First-principles data

orthorhombic Si3Ti2 (space group Fmmm, no. 69), substitutional vanadium impurity at the titanium site (11-fold site), 1-in-12 replacement by PBEsol -> substitutional energy 1.15 eV
hexagonal BaLaNi4Si2 (space group P-6m2, no. 187) by r2SCAN -> ρλ product along the least favorable axis 76.3 ×10⁻¹⁶ Ω m²
tetragonal ThSi2 (thorium disilicide) (space group I4_1/amd, no. 141), (110) surface plane by r2SCAN -> E_surf 0.97 J m-2
cubic CaTe2 (space group Pa-3, no. 205), (210) surface plane by r2SCAN -> E_surf 0.44 J m-2
Mg2HgZnSe4 (space group P-4m2) by MS2 (remark: doubtful: it includes the strain energy of another functional's geometry) -> heat of formation -0.88 eV per atom
monoclinic BaO8P2V (space group C2/m, no. 12), (100) surface plane, outermost layer O, subsurface O, from the bulk band edges by r2SCAN+U -> surface electron affinity 6.16 eV
orthorhombic ClO4PSr2 (space group Pbcm, no. 57) by r2SCAN -> shortest P–O bond length 1.54 angstrom, shortest Sr–O bond length 2.54 angstrom, shortest Sr–Cl bond length 2.93 angstrom
rhombohedral O12WY6 (space group R-3, no. 148) by HSE06 -> calculated lowest direct bandgap 4.63 eV, calculated band gap including spin-orbit coupling 4.47 eV, calculated smallest direct gap including spin–orbit coupling (SOC) 4.53 eV
monoclinic Ca2K3O6Sb (space group C2/m, no. 12) by r2SCAN -> net magnetization 0.00 μB per atom
orthorhombic MgO3Po (space group Pnma, no. 62) by r2SCAN -> shortest Po–O bond length 2.05 angstrom, shortest Mg–O bond length 2.07 angstrom
Y8Ag2Ga (space group C2/m), (110) surface, 9.8 Å film by r2SCAN -> DOS within ~0.2 eV of EF 1.208 states/eV per atom
Y2Ti2O7 (space group Cmc21), holes by r2SCAN + spin-orbit coupling (remark: The holes are so heavy that they may hop rather than move in bands, which the calculation assumes) -> thermopower at 900 K for a doping level of 1e+18 cm⁻³ 864 μV K⁻¹, thermopower at 900 K for a doping level of 1e+19 cm⁻³ 666 μV K⁻¹, thermopower at 900 K for a doping level of 1e+20 cm⁻³ 467 μV K⁻¹, thermopower at 900 K for a doping level of 1e+21 cm⁻³ 269 μV K⁻¹
rhombohedral CdSSbSc (space group R3m, no. 160), lattice parameters set to CdInSbS values by PBEsol -> C33 71.01 GPa, C44 6.70 GPa, Hill-averaged Poisson ratio 0.409, longitudinal wave speed cL in a polycrystal 3.455 km s⁻¹, speed of sound (shear waves, polycrystal) 1.358 km s⁻¹, Debye temperature from elastic constants 147.8 K
trigonal CNb2SeTe (space group P3m1, no. 156) by r2SCAN -> maximum phonon energy 72 meV
monoclinic Co2FePt3 (space group Cm, no. 8) by PBEsol -> V/N 13.2 Å3/atom
tetragonal Ga2IrPt (space group P4/mmm, no. 123), 193Ir Mössbauer spectrum by r2SCAN -> Ir isomer shift δ (vs. Ir metal) -1.14 mm/s
Mg2As2O7·2H2O (space group P21/c) by r2SCAN -> shortest H–O bond length 0.97 angstrom, shortest As–O bond length 1.65 angstrom, shortest Mg–O bond length 2.04 angstrom
trigonal Ag2NpSe3 (space group P31m, no. 157) by r2SCAN+rVV10 -> separation of the two highest valence bands in the VBM spin channel 0.00 eV
trigonal Al2Ni2Se5 (space group P-3m1, no. 164) by r2SCAN+rVV10 -> calculated bandgap energy 0.66 eV
orthorhombic Al5Cu7Hf (space group Imm2, no. 44) by r2SCAN -> unscreened Drude plasma frequency ħω_p 4.76 eV, smallest principal value of unscreened ħω_p 4.13 eV, energy of the lowest plasmon mode 16.59 eV, −Re(ε)/Im(ε) at a wavelength of 633 nm 0.20, solar absorptance αs (opaque) 36 %, luminous transmittance of a 10 nm thick film 22 %
orthorhombic Pb4SSe2Te (space group F222, no. 22), (110) biaxial strain, ε = +1.5% by PBEsol (remark: doubtful: the gap is so narrow that the bands may be crossed or inverted) -> calculated Eg (direct) 0.208 eV
cubic C3N4Ti8 (space group P4_332, no. 212), dilute limit of Cu doping by r2SCAN -> Cu solution enthalpy 3.36 eV, heat of solution of copper at its solubility limit 3.36 eV, change in supercell volume due to one Cu atom 0.0 Å³, ΔH_sol(saturation) − ΔH_sol(elemental reference) 0.00 eV
monoclinic LiTa2 (space group P2_1/m, no. 11), lattice parameters set to Ta2Cu values by MACE-MPA-0 (machine-learned potential) -> lowest zone-center optical phonon frequency (negative if imaginary) 50.05 cm-1
tetragonal Au4Ge3La2Sn (space group P-4m2, no. 115) by r2SCAN -> Fermi-level DOS projected onto Ge 4p orbitals (per eV per Ge atom) 0.37